Computed values

Calculations on triclinic RbTlZn2Cl8 (P-1) with r²SCAN+rVV10 yield a cell volume per atom of 27.0 Å3/atom.
With RPBE, we obtain for orthorhombic Ba8Sn4S15 (Pca21) a cell volume per atom of 31.8 Å3/atom.
Calculations on trigonal PdNi2InSb (P3m1) ((0001) plane strained biaxially by +1%) with HISS+SOC yield a cell volume per atom of 16.3 Å3/atom.
Calculations on monoclinic Ag2CdSiSSe3 (Cm) with r2SCAN yield a cell volume per atom of 24.8 Å3/atom.
Calculations on rhombohedral CdSiF6 (R-3) ((10-10) plane strained biaxially by -2%) with LDA yield a cell volume per atom of 11.2 Å3/atom.
With r2SCAN, we obtain for V2FeIr (Cmcm) a cell volume per atom of 13.1 Å3/atom.
Calculations on tetragonal SnTiGe2Te2 (P4mm) (uniaxial strain ∥ [001]: -1.2%) with rev-vdW-DF2 yield a cell volume per atom of 22.7 Å3/atom.
With HSE06, we obtain for trigonal Ga5Se6 (P-3) a cell volume per atom of 26.7 Å3/atom.
Calculations on triclinic C18H9BF10N2 (P-1) with r²SCAN+rVV10 yield a cell volume per atom of 9.9 Å3/atom.
With r2SCAN, we obtain for ScZrAu2Zn2 (P-3m1) a cell volume per atom of 17.7 Å3/atom.
Calculations on cubic CuRh5Se8 (F-43m) with r2SCAN yield a cell volume per atom of 19.6 Å3/atom.
With r2SCAN, we obtain for monoclinic AgCuN2 (C2/m) a cell volume per atom of 11.4 Å3/atom.
With r2SCAN, we obtain for FeNi8Pd3 (Pm) a cell volume per atom of 11.9 Å3/atom.
Calculations on cubic Fe64Si63As (Pm-3m) with r2SCAN yield a cell volume per atom of 10.2 Å3/atom.
With r2SCAN, we obtain for tetragonal MoRu5CoAl5 (I-4m2) a cell volume per atom of 13.2 Å3/atom.
With SCAN, we obtain for monoclinic La2O2(CO3) (C2/c) a cell volume per atom of 14.3 Å3/atom.